Computed values

## Sr3In2O6 [I4/mmm]
MACE-MPA-0 (machine-learned potential) results
unit cell volume: 359.8 Å³
number of atoms in the cell: 22
volume per atom: 16.36 Å³

## SrCa2BiN3 [I-42m]
r²SCAN results
unit cell volume (56 atoms): 1060 Å³
volume per atom: 18.93 Å³

## LiICl₂ [R3̄m, #166]
PET-OMat-S (machine-learned potential) results
unit cell volume (hexagonal axes, Z = 3): 489.9 Å³

## Ag₁₂In₃Bi [Im3̄m, #229]
GGA-PBEsol results
unit cell volume: 583.2 Å³
number of atoms in the cell: 32